We ran r²SCAN on BaGeTeO6 (P-31c) and found that its splitting of the top two valence bands is 0.00 eV.
When BiCuO<sub>2</sub> (R-3m, #166) is calculated with r²SCAN, the splitting of the top two valence bands is 0.44 eV.
When RbNbO(P<sub>2</sub>O<sub>7</sub>) (P2<sub>1</sub>/c, #14) is calculated with r²SCAN, the splitting of the top two valence bands is 0.00 eV.
When CaPb<sub>2</sub>As<sub>2</sub>O<sub>6</sub> (C2/m, #12) is calculated with r²SCAN, the splitting of the top two valence bands is 0.34 eV.
When PdS<sub>6</sub>Br<sub>2</sub> (P-1, #2) is calculated with r2SCAN+rVV10, the splitting of the top two valence bands is 0.08 eV.
We ran r2SCAN+rVV10 on BaAs<sub>2</sub>S<sub>4</sub> (P1, #1) and found that its splitting of the top two valence bands is 0.37 eV.
We ran r²SCAN on ErAgS<sub>2</sub> (I4<sub>1</sub>md, #109) and found that its splitting of the top two valence bands is 0.00 eV.
We ran r²SCAN on double perovskite Sr<sub>2</sub>InSbO<sub>6</sub> and found that its splitting of the top two valence bands is 0.00 eV.
When RuP<sub>4</sub> (C2/c, #15) is calculated with r²SCAN, the splitting of the top two valence bands is 0.11 eV.
We ran r²SCAN on Y<sub>3</sub>Al<sub>5</sub>S<sub>12</sub> (Ia-3d, #230) and found that its splitting of the top two valence bands is 0.00 eV.
We ran r²SCAN on 3R-AgScO<sub>2</sub> and found that its splitting of the top two valence bands is 1.01 eV.
When cubic perovskite RbSrCl₃ is calculated with r2SCAN+rVV10, the splitting of the top two valence bands is 0.00 eV.
We ran r2SCAN+rVV10 on (NF4)(BF4) (Pbcm) and found that its splitting of the top two valence bands is 0.00 eV.
When C7H7ClO4 (P-1) is calculated with r2SCAN+rVV10, the splitting of the top two valence bands is 0.00 eV.
We ran r²SCAN on Na<sub>2</sub>Ba<sub>6</sub>Nb<sub>2</sub>O<sub>9</sub>(PO<sub>4</sub>)<sub>2</sub> (P-3m1, #164) and found that its splitting of the top two valence bands is 0.02 eV.
We ran r2SCAN+rVV10 on C<sub>12</sub>H<sub>10</sub>Cl<sub>2</sub>N<sub>2</sub> (P-1, #2) and found that its splitting of the top two valence bands is 0.01 eV.
We ran r²SCAN on AcBO3 (Pnma) and found that its splitting of the top two valence bands is 0.00 eV.
We ran r²SCAN on Na<sub>2</sub>Li<sub>2</sub>B<sub>2</sub>O<sub>5</sub> (Cmcm, #63) and found that its splitting of the top two valence bands is 0.00 eV.
When NaCaLuH6 (P-6) is calculated with r²SCAN, the splitting of the top two valence bands is 0.18 eV.
We ran r2SCAN+rVV10 on Tl<sub>3</sub>HoEr<sub>2</sub>Te<sub>6</sub> (C2/m, #12) and found that its splitting of the top two valence bands is 0.91 eV.
When CdGaIO<sub>6</sub> (P-31c, #163) is calculated with r²SCAN, the splitting of the top two valence bands is 0.00 eV.
When C<sub>21</sub>H<sub>16</sub>N<sub>2</sub>O (Cc, #9) is calculated with r2SCAN+rVV10, the splitting of the top two valence bands is 0.00 eV.
When Ca<sub>2</sub>MgAl<sub>2</sub>Si<sub>3</sub>O<sub>12</sub> (P1, #1) is calculated with r²SCAN, the splitting of the top two valence bands is 0.03 eV.
When YbAlPO (Pmc2<sub>1</sub>, #26) is calculated with r²SCAN, the splitting of the top two valence bands is 0.00 eV.